At the r2SCAN level, α-quartz SiO2 (P3_121, no. 152) (remark: doubtful: it includes the strain energy of another functional's geometry) shows an E_form of -3.06 eV/atom. Measurements on SiO2 (P3121) find a formation enthalpy of -910.7 kJ/mol (alpha quartz, single crystal, 298.15 K).
At the r2SCAN+rVV10 level, NbNa3O4 (C2/m, no. 12) shows an E_form of -2.47 eV/atom.
According to r2SCAN, Cr3Si-type BeMo3 has an E_form of 0.00 eV/atom.
According to r2SCAN, SnAuY (P6_3mc, no. 186) (NM calculation) has an E_form of -0.91 eV/atom.